Calculated properties

cubic Mn7Pd (space group Fm-3m, #225) / PBEsol+DMFT / coefficient of the T-linear term in the electronic heat capacity: 77.384 mJ/(mol K²)
orthorhombic Ru2Sc3Si3 (space group Cmcm, #63) / DFT-r2SCAN / formation energy relative to the convex hull: 3 meV atom⁻¹ / crystal binding energy relative to isolated atoms: 5.78 eV per atom / DOS at the Fermi level: 0.36 per eV per atom / γ_bare: 6.72 mJ/(mol K²) / crystallographic density Dx: 5.20 g/cm³
monoclinic NiNb3Si3 (space group C2/m, #12) / r²SCAN, harmonic, at constant volume / harmonic heat capacity CV at 298 K (r2SCAN): 150.5 J/(mol K)
monoclinic CuIrRh4 (space group C2/m, #12) / DFT-r2SCAN / formation energy relative to the convex hull: 47 meV atom⁻¹ / crystal binding energy relative to isolated atoms: 5.43 eV per atom / DOS at the Fermi level: 1.40 per eV per atom / γ_bare: 19.80 mJ/(mol K²) / crystallographic density Dx: 13.65 g/cm³ / E_form (SOC): 0.026 eV per atom